Simulation summary

tetragonal Cu2Mg2Sr (I4/mmm, tetragonal)
functional: MS1
unit-cell volume: 222.3 Å³
number of atoms in the cell: 10

Ba3PtZrS6 (C2/c)
functional: DFT-r2SCAN
unit-cell volume (44 atoms): 1161 Å³

orthorhombic SnSiO4 (P2221, orthorhombic)
functional: HSE12
unit-cell volume: 220.2 Å³
number of atoms in the cell: 12
volume per atom: 18.35 Å³

trigonal HgCdSTe (P3m1, trigonal)
functional: DFT-PBEsol
unit-cell volume: 118.7 Å³
number of atoms in the cell: 4

orthorhombic HgMgO2 (Pmmn, orthorhombic)
functional: DFT-PBEsol
unit-cell volume: 97.68 Å³
number of atoms in the cell: 8
volume per atom: 12.21 Å³

chalcopyrite zinc tin arsenide (I-42d, tetragonal)
functional: DFT-r2SCAN
unit-cell volume: 404.6 Å³
number of formula units Z: 4

Sr4CaCdPNBi2 (P4mm)
functional: DFT (LDA)
unit-cell volume (Z = 1): 283.9 Å³
volume per atom: 28.39 Å³

cubic MnVCs2F6 (Fm-3m, cubic)
functional: PBEsol+U
unit-cell volume (40 atoms): 632.8 Å³